crystal; theory; remark; result
rock-salt NbN(100)/SrAgP(101̄4) junction; r2SCAN+rVV10; this method failed a lab check: work of separation; work of separation W_sep 0.94 J/m2
P-6m2 MoP(10-11) on Imma BaAg2(112); r2SCAN+rVV10; -; "work of separation W_sep 2.07 J/m2; shortest nearest-neighbor distance across the interface 2.58 Å; ΔΦ (MoP relative to BaAg₂) 1.62 eV"
CeO₂(111)/CdCl₂(0001) junction; r2SCAN+rVV10; -; "work of separation W_sep 0.381 J/m2; shortest nearest-neighbor distance across the interface 3.27 Å; interface dipole Δ 0.505 eV"
NbIr₃(100)/WO₃(001) junction; r2SCAN+rVV10; this method failed a lab check: work of separation; work of separation W_sep 1.97 J/m2
SrSn(010)/Bi₂Se₃O₁₀(100) junction, coincidence cell 2; r2SCAN+rVV10; this method failed a lab check: work of separation; work of separation W_sep 0.930 J/m2
LaRh₂(100)/YSb(100) junction; r2SCAN+rVV10; -; "work of separation W_sep 2.00 J/m2; shortest nearest-neighbor distance across the interface 2.55 Å; ΔΦ (LaRh₂ relative to YSb) -0.0694 eV"
Ti₂AlC(0001)/hexagonal C(0001) junction; r2SCAN+rVV10; -; "work of separation W_sep 2.36 J/m2; shortest nearest-neighbor distance across the interface 2.20 Å; ΔΦ (Ti₂AlC relative to C) 0.513 eV"
Fm-3m ZrC(100) on P-3m1 Ta2C(10-10), fit 2; r2SCAN+rVV10; -; "work of separation W_sep 3.47 J/m2; shortest nearest-neighbor distance across the interface 2.17 Å; ΔΦ (ZrC relative to Ta₂C) -0.240 eV"